Calculated properties

## Li2GeTe3 (Cmc21)
AMSET without the carriers' screening of phonons (r²SCAN's bands fitted to HSE06's, with spin-orbit coupling) results
mobility of electrons at 600 K by AMSET: 14 cm²/(V s)
peak power factor with electrons at 600 K by AMSET: 7.5 μW/(cm K²)
Seebeck coefficient with 10¹⁹ electrons per cm³ at 600 K by AMSET: -416 μV/K
peak figure of merit with electrons at 600 K for an assumed lattice: 0.39
mobility of electrons at 600 K by AMSET along the second-best axis: 14 cm²/(V s)
rate at which polar phonons scatter electrons in the pure crystal at 600 K: 137.8 per ps

## Cu2 Sn1 Zr2 (No. 127)
DFT (r2SCAN) results
states at the Fermi level: 0.41 per eV per atom

## Cr(BF4)2 (C2/c), at 300 K
r²SCAN+U results
cubic forces at classical thermal displacements percent of harmonic: 14

## Au4 Cu1 Mn1 (No. 123)
DFT (r2SCAN) results
electrons per atom (filled shells, Mn 3d): 5.5
band centre from the Fermi level (filled shells, Mn 3d): -3.39 eV
electrons per atom (filled shells, Cu 3d): 9.8
band centre from the Fermi level (filled shells, Cu 3d): -2.40 eV
electrons per atom (filled shells, Au 5d): 9.7
band centre from the Fermi level (filled shells, Au 5d): -4.64 eV